We ran r²SCAN on Ba4 In1 Pd3 [Pmm2, orthorhombic] and found that its volume of the conventional unit cell (8 atoms) is 267.8 Å³.

When Cd1 Cu2 S4 Si1 [I4̄2m, tetragonal] is calculated with HSE, the unit cell volume (Z = 2) is 311.0 Å³.

When Ag2PbRhF8 [P2/m] is calculated with r²SCAN, the unit cell volume (12 atoms) is 172.9 Å³.

We ran r²SCAN on Au2 In1 Sb1 [P6̄m2, hexagonal] and found that its cell volume is 91.64 Å³, its number of atoms in the cell is 4 and its volume per atom is 22.91 Å³.

When S2 Se1 Sn1 Zr1 [Pnma, orthorhombic] is calculated with r2SCAN+rVV10, the cell volume V is 497.0 Å³ and the number of formula units Z is 4.

When Pt5 Rh1 [Cmmm, orthorhombic] is calculated with GGA-PBEsol, the unit cell volume is 177.4 Å³ and the number of formula units Z is 2.

We ran GGA-PBEsol on Ca1 K2 O4 Pb1 [P2/m, monoclinic] and found that its unit cell volume (8 atoms) is 124.5 Å³.

We ran rev-vdW-DF2 on orthorhombic SnF₂ and found that its unit cell volume is 207.2 Å³, its number of formula units Z is 4 and its volume per atom is 17.27 Å³.

When Au1 Cu1 Ni2 [Cmmm, orthorhombic] is calculated with LDA, the cell volume V is 96.20 Å³, the number of atoms in the cell is 8 and the volume per atom is 12.02 Å³.

We ran r2SCAN+rVV10 on Cr1 Se3 Tl3 [P2₁/m, monoclinic] and found that its volume of the conventional unit cell (Z = 2) is 371.4 Å³.

When Li1 Pt1 Ta1 Zn1 [F4̄3m, cubic] is calculated with PET-OMat-S (machine-learned potential), the unit cell volume is 235.8 Å³ and the number of atoms in the cell is 16.

We ran revPBE on Al1 Cs2 H6 Li1 [Fm3̄m, cubic] and found that its unit cell volume (Z = 4) is 639.7 Å³.

When Al1 C2 Mo1 Nb2 [P3m1, trigonal] is calculated with r²SCAN, the unit cell volume (12 atoms) is 157.0 Å³.

When Au1 Bi2 Ni1 Sn6 [P2, monoclinic] is calculated with LDA, the cell volume V is 241.9 Å³ and the number of formula units Z is 1.

When Ir2 P1 [Fm3̄m, cubic] is calculated with r²SCAN, the cell volume V (12 atoms) is 170.8 Å³.

When Au5 Si3 [C2, monoclinic] is calculated with r²SCAN, the unit cell volume (Z = 8) is 1200 Å³.

When B2 Ba1 Ga2 O7 [Cmcm, orthorhombic] is calculated with MACE-MPA-0 (machine-learned potential), the conventional cell volume is 623.2 Å³ and the number of formula units Z is 4.

When Br6 K1 Pm1 Sr1 [P3̄1c, trigonal] is calculated with r2SCAN+rVV10, the volume of the unit cell (18 atoms) is 679.9 Å³.

We ran r²SCAN on CrNi12Ge3 [P4/mmm] and found that its cell volume V (16 atoms) is 175.8 Å³.

We ran r²SCAN on Be4In3Al5S16 [R-3m] and found that its cell volume V (hexagonal axes, 84 atoms) is 1488 Å³.

We ran vdW-DF-cx on Cd1 Mg3 S2 Te2 [R3m, rhombohedral] and found that its cell volume V (hexagonal axes) is 681.3 Å³ and its number of formula units Z is 3.

When K2LiInF6 [Fm-3m] is calculated with PBE0, the unit cell volume (Z = 4) is 568.8 Å³.

When Al1 In1 O3 [P6₃/mmc, hexagonal] is calculated with GGA-PBEsol, the unit cell volume (10 atoms) is 109.3 Å³ and the volume per atom is 10.93 Å³.

We ran r²SCAN on MgSc2O4 [Fd-3m] and found that its cell volume V (56 atoms) is 668.6 Å³.

We ran SevenNet-0 (machine-learned potential) on Ag2 Li2 Nb1 O12 Ta3 [R3, rhombohedral] and found that its unit-cell volume (hexagonal axes) is 719.4 Å³ and its number of formula units Z is 3.

When Ag2Sb2MnSe6 [C2/c] is calculated with r²SCAN, the volume of the unit cell (Z = 4) is 1054 Å³.

We ran MACE-MPA-0 (machine-learned potential) on In4GaP5 [R3m] and found that its volume of the unit cell (hexagonal axes, 30 atoms) is 768.3 Å³ and its volume per atom is 25.61 Å³.

When Ag1 Ga1 Se1 Te1 [Cm, monoclinic] is calculated with LDA, the unit cell volume (Z = 2) is 175.3 Å³ and the volume per atom is 21.91 Å³.

We ran r²SCAN on Co1 Fe1 S3 [Cmc2₁, orthorhombic] and found that its cell volume V (20 atoms) is 267.8 Å³.

When L12 Ni₃Pt [Pm3̄m, cubic] is calculated with r²SCAN, the volume of the unit cell (Z = 1) is 47.56 Å³.

When K16 Na16 O48 Te15 Zr1 [P3, trigonal] is calculated with r²SCAN, the volume of the unit cell (Z = 1) is 1697 Å³ and the volume per atom is 17.68 Å³.

When Ba1 Hf2 K1 O6 [Fm3̄m, cubic] is calculated with r²SCAN (remark: doubtful), the unit-cell volume is 577.9 Å³, the number of atoms in the cell is 40 and the volume per atom is 14.45 Å³.